| Formula | Symmetry | Method | Result |
|---|---|---|---|
| ordered Ta₀.₅Nb₀.₅P | P3m1 | PET-MAD-S 1.6 (machine-learned potential) | unit-cell volume 155.5 Å³; number of atoms in the cell 8 |
| Ge₂Pd₁₃ | P1̄ | r²SCAN | unit-cell volume (15 atoms) 224.1 Å³ |
| O₅S₂Y₂Zr₂ | I4/mmm | r²SCAN | unit-cell volume 366.5 Å³; number of atoms in the cell 22 |
| C₂SiZr | P3m1 | r²SCAN | unit-cell volume 159.9 Å³; number of atoms in the cell 12 |
| CdPt₂Sr₂ | Immm | GGA-PBEsol | unit-cell volume (10 atoms) 241.3 Å³; volume per atom 24.13 Å³ |
| Ba₄O₆Pd | R3̄c | HSEsol | unit-cell volume (hexagonal axes, Z = 6) 1104 Å³; volume per atom 16.73 Å³ |
| O₆Sr₂TaTi | Fm3̄m | r²SCAN | unit-cell volume 502.4 Å³; number of formula units Z 4 |
| CHf₂Mo₂N₃ | R3̄m | PET-MAD-S 1.6 (machine-learned potential) | unit-cell volume (hexagonal axes) 268.3 Å³; number of atoms in the cell 24 |